First-principles data

crystal  space group  functional  remark  result  measured
Sn2CSi5  Cmm2, orthorhombic  PET-OMAD-S (machine-learned potential)  -  shear modulus (Hill average) 44.82 GPa; Young's modulus (Hill average) 114.8 GPa; Poisson's ratio (Hill average) 0.281; Vickers hardness (empirical estimate) 6.768 GPa; longitudinal speed of sound in a polycrystal 6.058 km/s; transverse speed of sound in a polycrystal 3.344 km/s  -
Ag10PtAu  Fmmm  PET-OMat-S (machine-learned potential)  -  shear modulus (Hill average) 25.68 GPa; Young's modulus (Hill average) 70.83 GPa; highest zone-centre vibration of the computed cell 159.2 cm⁻¹; energy of mixing from Ag5Pt and Ag5Au in the Pmmm structure -3.300 meV/atom; Poisson's ratio (Hill average) 0.379; longitudinal speed of sound in a polycrystal 3.373 km/s  -
Sr3MgFe2O9  P3m1  PET-OMat-S (machine-learned potential)  -  shear modulus (Hill average) 65.77 GPa; Young's modulus (Hill average) 163.6 GPa; elastic constant C11 195.1 GPa; elastic constant C12 61.15 GPa; elastic constant C13 62.23 GPa; elastic constant C33 194.6 GPa  -
Hf2CoAl3  P63/mmc, hexagonal  MACE-MPA-0 (machine-learned potential)  -  shear modulus (Hill average) 75.09 GPa; Young's modulus (Hill average) 189.3 GPa; elastic constant C11 223.5 GPa; elastic constant C12 78.27 GPa; elastic constant C13 89.96 GPa; elastic constant C33 220.9 GPa  -
LiAg5In2Al4Se12  I-4  MACE-MPA-0 (machine-learned potential)  -  shear modulus (Hill average) 14.47 GPa; Young's modulus (Hill average) 39.10 GPa; elastic constant C11 59.07 GPa; elastic constant C12 37.48 GPa; elastic constant C13 38.31 GPa; elastic constant C33 50.06 GPa  -
Pb4N2BrI  R-3m  MACE-MPA-0 (machine-learned potential)  -  shear modulus (Hill average) 14.41 GPa; Young's modulus (Hill average) 39.37 GPa; elastic constant C11 66.33 GPa; elastic constant C12 32.72 GPa; elastic constant C13 41.65 GPa; elastic constant C33 83.89 GPa  -
anticotunnite Mg2Ge  -  PET-OMAD-S (machine-learned potential)  -  shear modulus (Hill average) 21.55 GPa; Young's modulus (Hill average) 56.68 GPa; energy relative to the Fm-3m structure 42.10 meV/atom; Poisson's ratio (Hill average) 0.315; longitudinal speed of sound in a polycrystal 4.856 km/s; transverse speed of sound in a polycrystal 2.522 km/s  Mg2Ge (Fm-3m): shear modulus 46.8 GPa (Voigt average from measured stiffnesses)
Ru3As2P10  P1, triclinic  DFT (PBEsol)  -  shear modulus (Hill average) 102.4 GPa; Young's modulus (Hill average) 251.4 GPa; highest zone-centre vibration of the computed cell 506.1 cm⁻¹; energy of mixing from RuP4 and RuAs4 in the P-1 structure 19.19 meV/atom; Poisson's ratio (Hill average) 0.228; longitudinal speed of sound in a polycrystal 7.389 km/s  -
MgAg2Cu  I4/mmm  PET-OMAD-S (machine-learned potential)  -  shear modulus (Hill average) 36.28 GPa; Young's modulus (Hill average) 96.34 GPa; elastic constant C11 123.8 GPa; elastic constant C12 77.89 GPa; elastic constant C13 80.63 GPa; elastic constant C33 112.9 GPa  -
KTl2AlF6  Fm-3m, cubic  BLYP  doubtful: the cell is unstable against strain in DFT  shear modulus (Hill average) 10.13 GPa; Young's modulus (Hill average) 27.96 GPa; elastic constant C11 72.80 GPa; elastic constant C12 21.96 GPa; elastic constant C44 4.85 GPa; Poisson's ratio (Hill average) 0.380  -
Ba3Mg2CdO6  C2, monoclinic  MACE-MPA-0+D3(BJ) (machine-learned potential)  -  shear modulus (Hill average) 30.75 GPa; Young's modulus (Hill average) 81.33 GPa; highest zone-centre vibration of the computed cell 590.4 cm⁻¹; energy of mixing from BaMgO2 and BaCdO2 in the P3121 structure -1.412 meV/atom; Poisson's ratio (Hill average) 0.322; longitudinal speed of sound in a polycrystal 4.776 km/s  -
Bi4Se4I3Cl  Cm, monoclinic  PET-MAD-S 1.6+D3(BJ) (machine-learned potential)  -  shear modulus (Hill average) 11.37 GPa; Young's modulus (Hill average) 28.68 GPa; highest zone-centre vibration of the computed cell 189.5 cm⁻¹; energy of mixing from BiSeI and BiSeCl in the P63mc structure 5.452 meV/atom; Poisson's ratio (Hill average) 0.261  -
RuCoNiAl3  P3m1  PET-OMat-S (machine-learned potential)  -  shear modulus (Hill average) 87.64 GPa; Young's modulus (Hill average) 225.9 GPa; elastic constant C11 317.7 GPa; elastic constant C12 118.2 GPa; elastic constant C13 96.53 GPa; elastic constant C33 348.6 GPa  -
FeCo6Ga3  P21/m, monoclinic  MACE-MPA-0 (machine-learned potential)  -  shear modulus (Hill average) 78.25 GPa; Young's modulus (Hill average) 205.3 GPa; Poisson's ratio (Hill average) 0.312; longitudinal speed of sound in a polycrystal 5.731 km/s; transverse speed of sound in a polycrystal 2.997 km/s; elastic Debye temperature 438.5 K  -
Lu2ZnNi2  Immm  MACE-MPA-0 (machine-learned potential)  -  shear modulus (Hill average) 34.74 GPa; Young's modulus (Hill average) 92.57 GPa; Poisson's ratio (Hill average) 0.332; longitudinal speed of sound in a polycrystal 3.702 km/s; transverse speed of sound in a polycrystal 1.856 km/s; elastic Debye temperature 238.5 K  -
AgCdAlS3  Cm, monoclinic  DFT (PBEsol)  -  shear modulus (Hill average) 19.02 GPa; Young's modulus (Hill average) 52.20 GPa; Poisson's ratio (Hill average) 0.372; longitudinal speed of sound in a polycrystal 4.650 km/s; transverse speed of sound in a polycrystal 2.099 km/s  -
TiMoN2  R-3m, rhombohedral  MACE-MPA-0 (machine-learned potential)  -  shear modulus (Hill average) 114.0 GPa; Young's modulus (Hill average) 301.0 GPa; elastic constant C11 445.1 GPa; elastic constant C12 195.2 GPa; elastic constant C13 206.7 GPa; elastic constant C33 398.3 GPa  -
CaAuGaAl2  I4mm, tetragonal  PET-OMat-S (machine-learned potential)  -  shear modulus (Hill average) 36.40 GPa; Young's modulus (Hill average) 93.63 GPa; elastic constant C11 103.2 GPa; elastic constant C12 48.63 GPa; elastic constant C13 55.14 GPa; elastic constant C33 141.9 GPa  -
Mg2CdHgTe4  I-4  PET-OMat-S (machine-learned potential)  -  shear modulus (Hill average) 11.81 GPa; Young's modulus (Hill average) 31.90 GPa; elastic constant C11 44.02 GPa; elastic constant C12 30.90 GPa; elastic constant C13 31.05 GPa; elastic constant C33 46.19 GPa  -
ZrO2  P42/nmc  DFT (PBEsol)  -  shear modulus (Hill average) 74.59 GPa; Young's modulus (Hill average) 197.8 GPa; elastic constant C11 371.0 GPa; elastic constant C12 224.1 GPa; elastic constant C13 64.82 GPa; elastic constant C33 307.5 GPa  Young's modulus 200 GPa (tetragonal, ceramic); ZrO2 (monoclinic, P21/c): shear modulus 96.5 GPa
Cu2Al3GaO8  R-3m, rhombohedral  MACE-MPA-0 (machine-learned potential)  -  shear modulus (Hill average) 65.64 GPa; Young's modulus (Hill average) 174.7 GPa; highest zone-centre vibration of the computed cell 659.8 cm⁻¹; energy of mixing from CuAl2O4 and CuGa2O4 in the Fd-3m structure 5.625 meV/atom; Poisson's ratio (Hill average) 0.331; longitudinal speed of sound in a polycrystal 7.337 km/s  -
CaNb2O6  C2/m, monoclinic  PET-OMAD-S (machine-learned potential)  -  shear modulus (Hill average) 47.86 GPa; Young's modulus (Hill average) 123.2 GPa; Poisson's ratio (Hill average) 0.287; longitudinal speed of sound in a polycrystal 6.066 km/s; transverse speed of sound in a polycrystal 3.317 km/s; elastic Debye temperature 460.8 K  -
Nb2Co3Si Laves phase  -  r2SCAN meta-GGA  -  shear modulus (Hill average) 127.6 GPa; Young's modulus (Hill average) 327.0 GPa; elastic constant C11 458.4 GPa; elastic constant C12 141.4 GPa; elastic constant C13 151.2 GPa; elastic constant C33 440.7 GPa  -
Au7Ag6  R-3m  EAM (force field)  -  shear modulus (Hill average) 23.00 GPa; Young's modulus (Hill average) 64.97 GPa; elastic constant C11 169.0 GPa; elastic constant C12 110.1 GPa; elastic constant C13 93.51 GPa; elastic constant C33 182.8 GPa  -